Within r2SCAN+U, a random solid solution of Gd₀.₁₂₅Y₀.₈₇₅TiO₃ (space group Pnma, orthorhombic) is found to have a volume of 11.7 Å³/atom.
Within r2SCAN meta-GGA, hexagonal Mg₂PdAl (space group P6₃/mmc, hexagonal) is found to have a volume of 18.0 Å³/atom.
Within DFT (PBEsol), cubic Rb₃ReH₆ (space group Fm3̄m, cubic) is found to have a volume of 17.0 Å³/atom.
orthorhombic cobalt monosilicide (CoSi) (space group Immm, orthorhombic) was studied in GFN1-xTB (tight binding), where its volume equals 12.5 Å³/atom.